First-principles data

r²SCAN+U run on SrFe3O13P3 (P21/m) finished: isochoric heat capacity (50 K) = 50 J/(mol K), isochoric heat capacity (100 K) = 138 J/(mol K), isochoric heat capacity (200 K) = 262 J/(mol K), isochoric heat capacity (298 K) = 336 J/(mol K), isochoric heat capacity (600 K) = 436 J/(mol K), isochoric heat capacity (1000 K) = 474 J/(mol K)
DFT-r2SCAN run on Na5Al(PO4)2F2 (P-3) finished: isochoric heat capacity (50 K) = 49 J/(mol K), isochoric heat capacity (100 K) = 148 J/(mol K), isochoric heat capacity (200 K) = 266 J/(mol K), isochoric heat capacity (298 K) = 326 J/(mol K), isochoric heat capacity (600 K) = 403 J/(mol K), isochoric heat capacity (1000 K) = 430 J/(mol K)
r²SCAN+rVV10 run on HoSI (Pmmn) finished: isochoric heat capacity (50 K) = 32.1 J/(mol K), isochoric heat capacity (100 K) = 52.5 J/(mol K), isochoric heat capacity (200 K) = 66.9 J/(mol K), isochoric heat capacity (298 K) = 71.1 J/(mol K), isochoric heat capacity (600 K) = 73.8 J/(mol K), isochoric heat capacity (1000 K) = 74.4 J/(mol K)
DFT-r2SCAN run on Zn2Ca (P63/mmc) finished: isochoric heat capacity (50 K) = 28.8 J/(mol K), isochoric heat capacity (100 K) = 55.8 J/(mol K), isochoric heat capacity (200 K) = 69.0 J/(mol K), isochoric heat capacity (298 K) = 72.3 J/(mol K), isochoric heat capacity (600 K) = 74.1 J/(mol K), isochoric heat capacity (1000 K) = 74.7 J/(mol K)
DFT-r2SCAN run on TiGaCsO4 (Cm) finished: isochoric heat capacity (50 K) = 43.4 J/(mol K), isochoric heat capacity (100 K) = 76.3 J/(mol K), isochoric heat capacity (200 K) = 114.1 J/(mol K), isochoric heat capacity (298 K) = 135.1 J/(mol K), isochoric heat capacity (600 K) = 161.0 J/(mol K), isochoric heat capacity (1000 K) = 169.4 J/(mol K)
r²SCAN+U run on VInZnF6 (C2) finished: isochoric heat capacity (50 K) = 61.2 J/(mol K), isochoric heat capacity (100 K) = 111.6 J/(mol K), isochoric heat capacity (200 K) = 170.1 J/(mol K), isochoric heat capacity (298 K) = 195.3 J/(mol K), isochoric heat capacity (600 K) = 216.0 J/(mol K), isochoric heat capacity (1000 K) = 221.4 J/(mol K)
DFT-r2SCAN run on Ag2LaO4 (C2/c) finished: isochoric heat capacity (50 K) = 30.1 J/(mol K), isochoric heat capacity (100 K) = 70.7 J/(mol K), isochoric heat capacity (200 K) = 121.8 J/(mol K), isochoric heat capacity (298 K) = 145.6 J/(mol K), isochoric heat capacity (600 K) = 165.9 J/(mol K), isochoric heat capacity (1000 K) = 171.5 J/(mol K)
r²SCAN+U run on MoWFe2Ba4O12 (C2) finished: isochoric heat capacity (50 K) = 86 J/(mol K), isochoric heat capacity (100 K) = 204 J/(mol K), isochoric heat capacity (200 K) = 342 J/(mol K), isochoric heat capacity (298 K) = 408 J/(mol K), isochoric heat capacity (600 K) = 470 J/(mol K), isochoric heat capacity (1000 K) = 488 J/(mol K)
r²SCAN+rVV10 run on C10H22MgO2 (C2/c) finished: isochoric heat capacity (50 K) = 66 J/(mol K), isochoric heat capacity (100 K) = 133 J/(mol K), isochoric heat capacity (200 K) = 217 J/(mol K), isochoric heat capacity (298 K) = 287 J/(mol K), isochoric heat capacity (600 K) = 486 J/(mol K), isochoric heat capacity (1000 K) = 640 J/(mol K)
DFT-r2SCAN run on KLiPO3F·H2O (P21/c) finished: isochoric heat capacity (50 K) = 36 J/(mol K), isochoric heat capacity (100 K) = 76 J/(mol K), isochoric heat capacity (200 K) = 124 J/(mol K), isochoric heat capacity (298 K) = 155 J/(mol K), isochoric heat capacity (600 K) = 201 J/(mol K), isochoric heat capacity (1000 K) = 222 J/(mol K)
DFT-r2SCAN run on HfCr3GaSe8 (R3m) finished: isochoric heat capacity (50 K) = 90 J/(mol K), isochoric heat capacity (100 K) = 203 J/(mol K), isochoric heat capacity (200 K) = 283 J/(mol K), isochoric heat capacity (298 K) = 304 J/(mol K), isochoric heat capacity (600 K) = 320 J/(mol K), isochoric heat capacity (1000 K) = 322 J/(mol K)
r²SCAN+rVV10 run on GaMgAgTe3 (Cm) finished: isochoric heat capacity (50 K) = 67.2 J/(mol K), isochoric heat capacity (100 K) = 109.2 J/(mol K), isochoric heat capacity (200 K) = 136.2 J/(mol K), isochoric heat capacity (298 K) = 143.4 J/(mol K), isochoric heat capacity (600 K) = 148.2 J/(mol K), isochoric heat capacity (1000 K) = 148.8 J/(mol K)